Computed values

Task: estimate the r2SCAN result for Mg₃IrPd₂Sn₃ (P6̄2m) (remark: metallic, and in good metals electrons carry most of the heat).
Answer: ratio of bulk to shear moduli (K/G) 4.41, longitudinal sound velocity 3.88 km/s, v_t 1.62 km/s, average sound velocity 1.83 km/s, Debye temperature 206 K and minimum phonon thermal conductivity 0.57 W/mK

Task: estimate the r2SCAN result for Ba₆SrZr(BO₃)₆ (R3̄).
Answer: E_hull 0.0 meV/atom, E_coh 6.48 eV per atom and mass per unit volume 4.81 g/cc

Task: estimate the r2SCAN result for PdAgAu₂ (P4/mmm).
Answer: real part of the dielectric constant at a wavelength of 633 nm -8.0 and dielectric loss factor ε″ at 633 nm wavelength 13

Task: estimate the r2SCAN result for Hf3Ni4Bi2Sb2 (I-42m).
Answer: E_hull 11 meV/atom, E_coh 4.81 eV per atom, mass per unit volume 10.59 g/cc and SOC-corrected formation energy -0.479 eV per atom